Simulation summary

At the r²SCAN level, Pd5Zn2 [C2/c] shows an average interband dielectric loss factor ε″ over the 800–2500 nm band of 47.
According to HSE06, SrPd3Rh4O12 [Im-3] has a calculated energy gap for one spin direction of 2.14 eV.